calcium monoselenide (CaSe) (space group P6_3/mmc); DFT-r2SCAN; cell volume V 106.2 Å³; number of atoms in the cell 4
cubic Laves phase Mo2Zr; BLYP; cell volume (24 atoms) 456.7 Å³; volume per atom 19.03 Å³
Pb4SnTe5 (space group Immm); r2SCAN0+SOC; conventional cell volume 675.8 Å³; number of atoms in the cell 20
Hg2Zn2S3Se (space group P3m1); Stillinger-Weber (force field); unit-cell volume (8 atoms) 186.1 Å³
CoNi2Si6 (space group I4/mmm); PET-OMat-S (machine-learned potential); conventional cell volume (18 atoms) 234.8 Å³
A15 V3Pd (space group Pm-3n); DFT-PBE; cell volume V 111.4 Å³; number of formula units Z 2
CuPt-ordered In0.5Ga0.5P (space group R3m); GFN1-xTB (tight binding); conventional cell volume (hexagonal axes) 289.4 Å³; number of atoms in the cell 12
MgPb2Sn2Te5 (space group R3m); r2SCAN+SOC; cell volume V (hexagonal axes) 970.7 Å³; number of formula units Z 3
Pd5Pb7 (space group I4mm); DFT-r2SCAN; unit cell volume 558.4 Å³; number of formula units Z 2; volume per atom 23.27 Å³
Co2Pd2GeSi (space group P4mm); TM; unit cell volume 81.47 Å³; number of formula units Z 1
AgAlF6Ni (space group P-31c); r2SCAN+U; volume of the unit cell (Z = 2) 234.5 Å³
Cl6Cs2InLi (space group Fm-3m); DFT-r2SCAN; cell volume V 1102 Å³; number of formula units Z 4
Ir9Mo2U (space group R-3m); DFT-r2SCAN; cell volume (hexagonal axes) 541.4 Å³; number of atoms in the cell 36
Zr2N2O (space group Pnma); DFT-PBEsol; cell volume V 221.4 Å³; number of formula units Z 4
AlIn2AuO6 (space group P-1); MACE-MPA-0 (machine-learned potential); volume of the unit cell 116.9 Å³; number of atoms in the cell 10; volume per atom 11.69 Å³
Ca5Ge3O11 (space group P-1); DFT-r2SCAN; volume of the conventional unit cell (38 atoms) 519.5 Å³
nickelous oxide (NiO) (space group R-3m); PET-OMat-S (machine-learned potential); unit cell volume (hexagonal axes) 56.58 Å³; number of atoms in the cell 6
B8Hf5In2 (space group C2/m); DFT-r2SCAN; conventional cell volume (Z = 2) 370.8 Å³
GeN2Zn2 (space group I4_1/amd); DFT-r2SCAN; volume of the conventional unit cell (Z = 4) 258.4 Å³
GeHfMg2O6 (space group R3); DFT-PBE; cell volume (hexagonal axes, 30 atoms) 332.2 Å³
titanium oxide sulfate (TiO(SO4)) (space group Pnma); DFT-HSE06; unit cell volume 382.5 Å³; number of atoms in the cell 28
GeInTe (space group R-3m); MACE-MPA-0+D3(BJ) (machine-learned potential); volume of the unit cell (hexagonal axes, 18 atoms) 562.2 Å³; volume per atom 31.23 Å³
Hg3MgSSe3 (space group Pm); SOGGA11; unit-cell volume 243.1 Å³; number of formula units Z 1
Ga4Ge2NiTb2 (space group I4/mmm); DFT-r2SCAN; conventional cell volume 334.1 Å³; number of atoms in the cell 18
AlCHfNb (space group P-3m1); DFT-PBEsol; unit cell volume (8 atoms) 122.1 Å³
dipotassium disilicate (K2Si2O5) (space group Cc); AM05; unit-cell volume (108 atoms) 1704 Å³
Cs2SrSnCl6 (space group Fm-3m); DFT-r2SCAN; conventional cell volume 1430 Å³; number of atoms in the cell 40
C14H12O8S4 (space group P-1); rVV10; unit cell volume 418.3 Å³; number of atoms in the cell 38; volume per atom 11.01 Å³
B-diniobium pentoxide; DFT-PBEsol; volume of the unit cell (28 atoms) 336.0 Å³
Cd2Hg2SSe2Te (space group Amm2); DFT-HSE06; volume of the unit cell 477.0 Å³; number of atoms in the cell 16
Ni2PdSn (space group Fm-3m); DFT (LDA); conventional cell volume (16 atoms) 211.5 Å³; volume per atom 13.22 Å³
TiMo (space group I4/mmm); HISS; conventional cell volume 252.1 Å³; number of formula units Z 8